| compound | space group | system | method | remark | result |
|---|---|---|---|---|---|
| InNbO4 | P2/c | In vacancy | r2SCAN with HSE06 band edges | further charges may be stable | ε(+2/+1) − Ev 1.41 eV; Ec − ε(+2/+1) 3.40 eV; ε(+1/−3) − Ev 1.60 eV; Ec − ε(+1/−3) 3.21 eV |
| MgIr4Si6 | I-42m | - | r²SCAN | - | formation energy -0.6 eV/atom |
| Ca2MnCl6 | Pnnm | - | HSE06 | - | largest magnitude of the magnetisation integrated over one Mn-centred atomic sphere 4.51 μB |
| SrPb5Te6 | C2/m | - | vdW-DF-cx | - | calculated Eg (direct) 1.119 eV |
| Cs2NiAs2 | Cmcm | - | HSE06 | - | calculated VBM–CBM gap 1.5 eV |
| Pd3PtB2 | Pm | - | r²SCAN | - | 450 nm reflectance 44 %; 550 nm reflectance 43 %; 633 nm reflectance 47 %; 650 nm reflectance 47 % |
| TlAg6F12 | R-3 | - | r²SCAN | - | m(Ag) 0.32 μB |
| TlAgS | Pnma | - | r²SCAN | - | stiffness coefficient c11 29.8 GPa; stiffness coefficient c12 26.0 GPa; stiffness coefficient c13 27.6 GPa; stiffness coefficient c22 79.0 GPa; stiffness coefficient c23 39.7 GPa; stiffness coefficient c33 46.1 GPa |